Computed values

Calculations on Ga2In2Te3Se3 (Cm, monoclinic) with PBEsol+D3 yield a conventional cell volume of 561.3 Å³ and a number of formula units Z of 2.

Calculations on AlAgSiTe2Se2 (C2, monoclinic) with DFT-HSE06 yield a unit-cell volume of 392.5 Å³, a number of formula units Z of 2 and a volume per atom of 28.04 Å³.

With DFT-PBEsol, we obtain for Ni2PdCu3Fe6 (P4/mmm, tetragonal) a cell volume of 137.6 Å³ and a number of atoms in the cell of 12.

With DFT-r2SCAN, we obtain for ordered NiGe0.25Si0.75 (P21, monoclinic) a unit cell volume of 196.0 Å³ and a number of atoms in the cell of 16.